First-principles data

With r²SCAN+rVV10, we obtain for As4Ba3O (space group P2_1/c, #14) a valence-band hole effective mass at an angle of 8° to the reciprocal axis a* of 1.0 m_e, an effective mass of holes in the b direction of 1.2 m_e and a valence-band hole effective mass at an angle of 8° to c of 2.9 m_e.

Calculations on Er2OBr3 (space group C2/m) with r²SCAN+rVV10 yield an effective mass of holes in the b direction of 3.7 m_e.

Calculations on Ga11La6NbO28 (space group C2, #5) with r²SCAN yield an effective mass of holes in the b direction of 5.6 m_e, an effective mass of holes at 5° to the a-axis of 15 m_e and an effective mass of holes at 5° to the ab-plane normal of 34 m_e.

Calculations on CoMn3Ni2O24P6 (space group P1, #1) with r²SCAN+U yield a hole effective mass mh* at 9° to the [1−1−1] axis of 1.5 m_e, a hole effective mass mh* at 9° to the [1−11] axis of 3.7 m_e and a hole effective mass mh* at 2° to the [11−1] axis of 41 m_e.

With r²SCAN, we obtain for Cr2NaO8Y (space group I-4m2, #119) a valence-band hole effective mass within the ab plane of 4.0 m_e and a hole eff. mass (c direction) of 9.9 m_e.